DFT results

According to r2SCAN meta-GGA, rhombohedral Pb2ZnSnTe4 (R-3m) has a unit-cell volume (hexagonal axes, 24 atoms) of 748.6 Å³ and a volume per atom of 31.19 Å³.
At the r2SCAN meta-GGA level, BaHfAs2 (P63/mmc) shows a unit-cell volume (Z = 2) of 211.2 Å³.
At the DFT (PBEsol) level, orthorhombic Zr6AlCrO2 (Amm2) shows a unit-cell volume of 327.8 Å³, a number of formula units Z of 2 and a volume per atom of 16.39 Å³.
According to DFT (PBE), orthorhombic Rb5GdS4 (Pmmn) has a unit-cell volume (Z = 2) of 820.4 Å³.
According to DFT (PBEsol), cubic OsSi (Pm-3m) has a unit-cell volume of 25.39 Å³, a number of atoms in the cell of 2 and a volume per atom of 12.70 Å³.
According to r²SCAN+rVV10, monoclinic MoF6·H2O (C2) has a unit-cell volume of 243.2 Å³ and a number of atoms in the cell of 20.
According to DFT (PBEsol), monoclinic ordered Hf0.5Ti0.5O2 (P21) has a unit-cell volume (12 atoms) of 124.9 Å³.
According to r2SCAN meta-GGA, tetragonal Cs2MgI4 (I4/mmm) has a unit-cell volume of 654.7 Å³ and a number of atoms in the cell of 14.
At the r2SCAN meta-GGA level, monoclinic SrBeF4 (P21/c) shows a unit-cell volume of 295.7 Å³ and a number of atoms in the cell of 24.
According to r2SCAN meta-GGA, monoclinic Ba2ZnGaAsO3 (P21/c) has a unit-cell volume (Z = 4) of 587.5 Å³ and a volume per atom of 18.36 Å³.
According to HSE06+D3, In4Sb3As (P-43m) has a unit-cell volume of 254.5 Å³, a number of atoms in the cell of 8 and a volume per atom of 31.81 Å³.
According to HSE12, tetragonal PbGe7 (P-4m2) has a unit-cell volume (8 atoms) of 197.9 Å³ and a volume per atom of 24.74 Å³.
According to r2SCAN meta-GGA, tetragonal Ta4Ni (I4/m) has a unit-cell volume (Z = 2) of 166.6 Å³ and a volume per atom of 16.66 Å³.
According to r2SCAN meta-GGA, monoclinic Ca3Ni8ScO16 (Pm) has a unit-cell volume (28 atoms) of 269.1 Å³ and a volume per atom of 9.610 Å³.
At the r2SCAN meta-GGA level, tetragonal TbAgS2 (P-421m) shows a unit-cell volume (Z = 2) of 176.1 Å³.
At the HSE06 hybrid DFT level, Sr2AlNbO6 (Fm-3m) shows a unit-cell volume of 469.5 Å³, a number of atoms in the cell of 40 and a volume per atom of 11.74 Å³.